* Ni2Au2W (space group C2/m), using the WPt2Ni2 cell parameters: GGA-PBEsol computed bandgap 0.00 eV
* zinc-blende indium phosphide, Be substitutional on In neighboring a Se substitutional on P (BeIn–SeP): HSE net spin moment at charge 0 0 Bohr magnetons
* SnLa4AsTe2 (space group P2/m): HSE (remark: doubtful: it includes the strain energy of another functional's geometry) formation energy per atom -1.65 eV/atom
* InAs(110) contacted by Ni2Si: r²SCAN γ_int 1.33 J/m²
* C4H8ClCuOS (space group P21/c): r²SCAN+rVV10 stiffness matrix element C11 22.2 GPa, stiffness matrix element C12 13.6 GPa, stiffness matrix element C13 9.1 GPa, stiffness matrix element C22 34.2 GPa, stiffness matrix element C23 12.4 GPa, stiffness matrix element C33 34.2 GPa
* rock-salt LaBi(100) with a cubic CoSi(100) overlayer: r²SCAN+rVV10 work of separation 1.77 J/m², shortest nearest-neighbour distance across the interface 2.46 angstrom, contact potential difference Φ(CoSi) − Φ(LaBi) 0.82 eV
* Pd(AsF6)2 (space group P-1): r²SCAN+rVV10 shifted to the HSE06 gap static index of refraction (electronic only) 1.52, clamped-ion dielectric permittivity ε(∞) 2.32, index of refraction at 589 nm 1.54, zero-frequency electronic birefringence Δn(0) 0.011, optical anisotropy Δn (589 nm) 0.013, Abbe number 54
* Cu4HfS4 (space group I-42m): r²SCAN with spin–orbit coupling split-off energy Δ_so 0.12 eV, valence-band spin splitting 15 meV, valence-band spin-splitting coefficient α 0.20 eV Å, conduction-band spin splitting Δ_c 0.00 meV